Calculated properties

Formula	Space group	Method	Result
rhombohedral Na3LaO3	R-3	DFT-HSE06	cell volume V (hexagonal axes, 42 atoms) 657.3 Å³
kesterite CZTSe	I-4	SG4	cell volume V (16 atoms) 362.2 Å³
orthorhombic PtGeTe	Pca21	PET-MAD-S 1.6 (machine-learned potential)	cell volume V (Z = 4) 250.9 Å³
orthorhombic Zr2Ni3	Cmce	OFR2	cell volume V (20 atoms) 299.4 Å³
NiAs-type CoSb	P63/mmc	DFT (LDA)	cell volume V (Z = 2) 62.93 Å³
MnP-type iridium monosilicide	-	DFT-PBE	cell volume V (Z = 4) 115.2 Å³
monoclinic Rh6IrPd	C2/m	DFT-r2SCAN	cell volume V 222.6 Å³; number of atoms in the cell 16
rhombohedral Fe3Co2Ga3	R3m	DFT-r2SCAN	cell volume V (hexagonal axes) 290.6 Å³; number of atoms in the cell 24
rhombohedral HgBe4SSe4	R3m	HSE12s	cell volume V (hexagonal axes) 555.2 Å³; number of atoms in the cell 30; volume per atom 18.51 Å³
Sr2RhFeSi2	P-4m2	SevenNet-l3i5 (machine-learned potential)	cell volume V (6 atoms) 157.3 Å³
tetragonal Rb2MgCdAs2	P-4m2	DFT-r2SCAN	cell volume V 174.5 Å³; number of formula units Z 1
orthorhombic ordered In0.5Ga0.25Al0.25N	Imm2	DFT-r2SCAN	cell volume V 213.7 Å³; number of atoms in the cell 16; volume per atom 13.35 Å³
orthorhombic LiCaAl	Imma	DFT-r2SCAN	cell volume V (Z = 4) 276.0 Å³
cadmium telluride (CdTe)	-	DFT-r2SCAN	cell volume V 279.6 Å³; number of atoms in the cell 8; volume per atom 34.95 Å³
monoclinic ordered Na0.5Li0.5VO3	C2/c	r²SCAN+U	cell volume V 500.4 Å³; number of atoms in the cell 40; volume per atom 12.51 Å³
orthorhombic NbSi4C5	Imm2	PET-OMAD-S (machine-learned potential)	cell volume V (Z = 2) 221.6 Å³; volume per atom 11.08 Å³
hexagonal TaW3Se8	P-6m2	rev-vdW-DF2	cell volume V 251.5 Å³; number of formula units Z 1
tetragonal Li2Ag2In	P41212	DFT-r2SCAN	cell volume V 338.4 Å³; number of formula units Z 4
tetragonal La2NiAl4Ge2	I4/mmm	DFT-r2SCAN	cell volume V (18 atoms) 361.8 Å³; volume per atom 20.10 Å³
orthorhombic WPd7Pt	Imm2	DFT-r2SCAN	cell volume V (Z = 2) 269.3 Å³
tetragonal NaBiO2	P4mm	optB88-vdW	cell volume V 62.40 Å³; number of atoms in the cell 4; volume per atom 15.60 Å³
cubic SrNbO3	-	DFT-r2SCAN	cell volume V 65.85 Å³; number of atoms in the cell 5
tetragonal NiAu3	I4/mmm	DFT-r2SCAN	cell volume V (Z = 2) 126.6 Å³
rhombohedral ordered Mg0.4Zn0.6Te	R3m	MACE-MPA-0 (machine-learned potential)	cell volume V (hexagonal axes, 30 atoms) 951.1 Å³; volume per atom 31.70 Å³